First-principles data

formula	symmetry	theory	remark	result
Hf-Co compound Hf3Co	Pm-3n	r2SCAN meta-GGA	-	unit-cell volume (8 atoms) 147.2 Å³; volume per atom 18.40 Å³
Nb-Sn-Pb compound Nb2SnPb3	Fdd2	DFT (PBEsol)	-	cell volume V (48 atoms) 1113 Å³; volume per atom 23.20 Å³
calcium iron tantalum oxide Ca2FeTaO6	I4/m	DFT (PBE)	not the ground state	unit cell volume (20 atoms) 242.4 Å³
Nb4C3N	P-6m2	r2SCAN meta-GGA	-	unit cell volume 91.03 Å³; number of atoms in the cell 8; volume per atom 11.38 Å³
scandium platinum telluride Sc4PtTe	Pnma	r2SCAN meta-GGA	-	cell volume 524.6 Å³; number of formula units Z 4
scandium phosphide ScP	P6_3/mmc	DFT (PBEsol)	-	conventional cell volume (4 atoms) 75.15 Å³
antifluorite Na2Te	-	SevenNet-l3i5 (machine-learned potential)	-	cell volume (12 atoms) 397.4 Å³
ordered Zr0.5Ti0.5S2	P2/m	r2SCAN+D3(BJ)	-	cell volume V (6 atoms) 125.1 Å³
InBi	F-43m	PET-OMat-S (machine-learned potential)	-	cell volume 323.3 Å³; number of formula units Z 4
Li8Mn3GeO9	P31m	r2SCAN+U	-	unit cell volume 225.1 Å³; number of formula units Z 1
A15 Ta3Pt	-	optB86b-vdW	-	unit cell volume 137.7 Å³; number of formula units Z 2
Mg-Ag-Sn compound MgAg6Sn	P-6m2	r2SCAN meta-GGA	-	unit cell volume 145.0 Å³; number of formula units Z 1
Sr-Mg-Ga compound SrMgGa4	P6/mmm	r2SCAN meta-GGA	-	unit cell volume (6 atoms) 127.8 Å³
HfZr2GeO8	Pm	DFT (PBEsol)	-	volume of the unit cell (Z = 1) 232.5 Å³
La-Pd-Au-Sn compound LaPdAuSn2	P4/nmm	r2SCAN meta-GGA	-	cell volume (Z = 2) 234.5 Å³
lithium lead oxide Li2PbO2	P-1	r2SCAN meta-GGA	-	unit cell volume (Z = 4) 271.8 Å³
Li-Ta-Co-Ga compound LiTaCoGa	F-43m	r2SCAN+rVV10	-	unit cell volume (16 atoms) 200.6 Å³; volume per atom 12.54 Å³
titanium niobium carbide Ti3Nb3C4	P3m1	MACE-MPA-0 (machine-learned potential)	-	conventional cell volume 130.1 Å³; number of atoms in the cell 10
Pb5S2Se3	R-3m	DFT (PBE)	-	cell volume V (hexagonal axes) 864.4 Å³; number of formula units Z 3
InGa2Se4	Pm	rev-vdW-DF2	-	volume of the unit cell 332.4 Å³; number of formula units Z 2
TiAl	R-3m	AM05	-	unit-cell volume (hexagonal axes, Z = 3) 98.01 Å³
yttrium ruthenium rhodium phosphide YRuRhP2	I-4m2	r2SCAN meta-GGA	-	volume of the conventional unit cell (Z = 2) 154.0 Å³
niobium manganese gallium germanide NbMn6Ga2Ge4	P6/mmm	r2SCAN meta-GGA	-	conventional cell volume (Z = 1) 182.8 Å³
AlGa3NAs3	Pm	DFT (PBEsol)	-	conventional cell volume (8 atoms) 153.9 Å³
alpha-cristobalite SiO2	-	PET-OMAD-S+D3(BJ) (machine-learned potential)	-	cell volume V (12 atoms) 162.1 Å³; volume per atom 13.51 Å³
magnesium arsenide MgAs4	P4_12_12	r2SCAN meta-GGA	-	unit cell volume 469.6 Å³; number of atoms in the cell 20
Tm-Li-In compound TmLi2In	Fm-3m	DFT (PBEsol)	-	unit-cell volume (16 atoms) 324.3 Å³
lithium gallium hafnium oxide LiGaHf2O6	Pmm2	DFT (PBEsol)	-	unit-cell volume 132.3 Å³; number of formula units Z 1
GaS	R-3m	r2SCAN+rVV10	-	unit cell volume (hexagonal axes, Z = 6) 259.3 Å³; volume per atom 21.61 Å³
tin tungsten telluride SnWTe4	P-6m2	rev-vdW-DF2	-	conventional cell volume 169.9 Å³; number of formula units Z 1
platinum telluride PtTe	R-3m	rev-vdW-DF2	-	conventional cell volume (hexagonal axes) 278.8 Å³; number of atoms in the cell 12
rhenium boride Re5B6	Cmmm	r2SCAN meta-GGA	-	conventional cell volume (22 atoms) 212.1 Å³